Simulation summary

When MnAlF7 (space group P21/c) is calculated with r2SCAN+U, the relative mass loss Δm/m0 for the first F2 release step is 8.8 %.